{"formula": "3C-SiC", "xc": "DD-r²SCANH", "calculated E_g [eV]": 2.60, "experimental value": "band gap = 2.39 eV (cubic, 300 K)"}